Calculated properties

BaBAsO5 in P3121, No. 152 by r2SCAN meta-GGA => r2SCAN-BTE phonon thermal conductivity at 300 K, maximised over all directions 2.76 W/mK
WReGa in P4/nmm, No. 129 by vdW-DF-cx => enthalpy of formation 0.0 eV/atom
AgCo2Te4 in Fd-3m by r2SCAN meta-GGA => enthalpy of formation -0.1 eV/atom
K2PbNi(NO2)6 in Fm-3 by HSE06 hybrid DFT => computed E_g (direct) 3.24 eV, computed fundamental gap including spin–orbit effects 3.22 eV
tetragonal double perovskite Ba2YTaO6, holes in the valence band by r2SCAN + SOC => thermoelectric power (TEP) at 600 K with doping of 1e+18 per cubic centimetre 837 μV/K, thermoelectric power (TEP) at 600 K with doping of 1e+19 per cubic centimetre 638 μV/K, thermoelectric power (TEP) at 600 K with doping of 1e+20 per cubic centimetre 440 μV/K, thermoelectric power (TEP) at 600 K with doping of 1e+21 per cubic centimetre 242 μV/K
HfFe4Al in F-43m, No. 216 by r2SCAN meta-GGA => nearest-neighbour Fe–Fe distance 2.41 Å, shortest Fe–Al distance 2.84 Å, shortest Hf–Fe distance 2.84 Å
LaAuSi in P63/mmc, No. 194 by r2SCAN meta-GGA => number of 3p electrons per silicon atom in filled states 3.2, E_F-referenced center of mass of the occupied Si 3p partial DOS -2.45 eV
FrBe4As3 in P4/mmm, No. 123 by r2SCAN meta-GGA => m*_DOS (electrons) 0.37 m₀, CB effective density of states at 300 K 5.7e+18 cm^-3, energy of the next conduction band above the lowest one 0.82 eV, hole eff. mass 0.37 m₀, density of states effective mass of holes 1.4 m₀, N_v at 300 K 4.1e+19 cm^-3
NaLiNbCl6 in P-31c by r2SCAN+rVV10 => energy above hull (E_hull) 20 meV per atom, atomization energy per atom 3.76 eV/atom, calculated density 2.67 g cm⁻³
CaMg2 in Fd-3m by r2SCAN, quasi-harmonic to first order => average linear CTE at 300 K (r2SCAN) 19.6 ×10⁻⁶ K⁻¹, Grüneisen γ (300 K, r²SCAN) 1.29, thermal pressure coefficient αK_T at 300 K calculated with r²SCAN 1.82 MPa/K
LiSr2RuO6 in I4/m by N12 => magnetic moment 0.1 μ_B/atom
NH4ZrF5·H2O in P21/c by r2SCAN+rVV10 => stiffness matrix element C44 11.0 GPa, stiffness matrix element C55 14.9 GPa, stiffness matrix element C66 18.5 GPa, stiffness matrix element C15 2.8 GPa, stiffness matrix element C25 8.9 GPa, stiffness matrix element C35 12.4 GPa
AlNSBr3 in P21/c by r2SCAN+rVV10 => shear modulus of elasticity 7.8 GPa, elastic modulus 19.6 GPa, Poisson ratio 0.26, calculated density 3.22 g cm⁻³, incompressibility K 12.5 GPa, universal anisotropic index 1.2
La(SeO3)F in P21/c, No. 14 by r2SCAN meta-GGA => stiffness matrix element C46 -7.6 GPa
MnSeO3 in P21/c, No. 14, temp. 300 K by r2SCAN+U => size of cubic forces relative to harmonic forces in per cent for classical thermal motion 16, percent of heat-carrying phonon scattering due to four-phonon processes 31, percentage contribution of tunneling to thermal conductivity 49
ScVCu4Al2 in P4/mmm, No. 123 by r2SCAN + SOC => V orbital moment for magnetization along the c axis -0.028 μ_B, Cu orbital moment for magnetization along the c axis 0.002 μ_B, V orbital moment for magnetization along the b axis -0.022 μ_B, Cu orbital moment for magnetization along the b axis 0.003 μ_B